At the r2SCAN level, CuMn3P2O9 (P-1, No. 2) shows a magnetic moment per formula unit of 0.01 μB.

According to PBE, intermetallic Tb3Al (Pm-3m, No. 221) has a net magnetic moment of 17.85 μB per formula unit.

According to r2SCAN, YSc2Au (Cmcm) has a magnetic moment of 1.49 μB per formula unit.

According to r²SCAN+rVV10, pilsenite (Bi4Te3) (R-3m) has a magnetic moment per formula unit of 0.00 μB.

At the r2SCAN level, gadolinium chromium sulfide (Gd2Cr3S12) (P-1, No. 2) shows a net magnetisation per formula unit of 0.00 Bohr magnetons.

According to r2SCAN, B19 AuTi (Pmma, No. 51) has a magnetic moment per formula unit of 0.00 μB.

According to r2SCAN, BaPd2O3 (Cmmm) has a magnetic moment of 0.00 μB per formula unit.

At the r2SCAN level, intermetallic SrNdCo3 (Cmc2_1, No. 36) (remark: 4f moments left out) shows a total spin moment of 0.00 μB per formula unit.

At the r2SCAN level, kyanite (Al2SiO5) shows a total magnetic moment of 0.00 μB per formula unit.

According to r²SCAN+rVV10, CaSiS3 (C2/c, No. 15) has a net magnetic moment of 0.00 μB per formula unit.

According to r2SCAN, Hf2MnGe2 (C2/m) has a net magnetic moment of 0.00 μB per formula unit.

According to r²SCAN+rVV10, Ga2PaCl8 (C2/m) has a total spin moment of 1.00 μB/formula unit.